hybrid DFT (HSE06) run on Na₆CrFeSi₂C₂O₁₄ [Pm, no. 6] (remark: not the ground state) finished: shortest distance from C to its first shell of neighbours = 1.262 Å, longest distance from C to its first shell of neighbours = 1.290 Å